Calculated properties

Within r2SCAN shifted to the HSE06 gap, monoclinic PbAg2K2F6 (C2/m) is found to have a refractive index at 589 nm (along b) of 1.66, a refractive index at 589 nm (at 31° from c) of 1.68 and a refractive index at 589 nm (at 57° from a) of 1.69.
cubic InEu3N (110) (Pm-3m) was studied in r2SCAN, where its surface energy equals 0.81 J/m².
tetragonal ZnMg3O4 (I4/mmm) was studied in r2SCAN, where its magnetic moment equals 0.00 μB per atom.
Within r2SCAN+rVV10, triclinic C18H30O2 (P-1) is found to have an electron effective mass of 2.90 electron masses.
Within LDA (VWN), orthorhombic AlPbZnZr (Pmmm) (biaxial ε_∥ = -2.4%, (001) plane) is found to have a density of states within about 0.2 eV of the Fermi level of 0.433 states/eV per atom and a mean Fermi velocity of 5.685 10⁵ m/s.
tetragonal AlCa3O4F (I4/mcm) was studied in r2SCAN+D3(BJ)-ATM, where its lowest optical phonon at the zone centre (negative if imaginary) equals 64.09 cm⁻¹, its mean electronic relative permittivity equals 3.241, its long-wavelength refractive index (mean over directions) equals 1.800 and its birefringence (extraordinary less ordinary index) equals -0.006.
tetragonal PtRh3Ca2Sb4 (P-4m2) was studied in r2SCAN, where its states at Fermi level with spin-orbit coupling equals 0.51 per eV per atom.
Within PBEsol+SOC, VWMo6 (P4/mmm) is found to have a resistivity rise at 300 K of 0.39 % per K, a resistivity at 77 K of 0.70 μΩ cm, a resistivity of 8nm wire along best of three axes at 300 K of 18 μΩ cm, a current weighted mean free path at 300 K of 14 nm, a Drude lifetime at 300 K of 15 fs and an electronic thermal conductivity by Wiedemann Franz at 300 K of 100 W/(m K).
Within r2SCAN+rVV10 with HSE06 band edges, As vacancy in Ga4SbAs3 (P-43m) (in the growth that favours it most) is found to have a formation energy with Fermi level at valence band top (charge +3) of 2.79 eV, a formation energy with Fermi level at valence band top (charge +2) of 2.70 eV, a formation energy with Fermi level at valence band top (charge +1) of 1.98 eV, a formation energy with Fermi level at valence band top (charge -1) of 2.34 eV and a formation energy with Fermi level at valence band top (charge -2) of 3.77 eV.
tetragonal ZnCs3Br5 (I4/mcm) was studied in r2SCAN+rVV10, where its elastic constant (C11) equals 21.7 GPa, its elastic constant (C12) equals 8.2 GPa, its elastic constant (C13) equals 12.0 GPa, its elastic constant (C33) equals 23.5 GPa, its elastic constant (C44) equals 12.3 GPa and its elastic constant (C66) equals 9.1 GPa.
the cubic LiH(100)/cubic BaS(100) interface was studied in r2SCAN+rVV10 with HSE06 band edges, where its valence offset (film less substrate) equals 0.04 eV and its conduction offset (film less substrate) equals 0.93 eV.
Within r2SCAN, trigonal HfY2N3 (P-3m1) is found to have a daylight through a 10 nm film of 94 %, a width of hyperbolic range of 0.00 eV and a mean interband ε2 from 800 to 2500 nm of 3.0.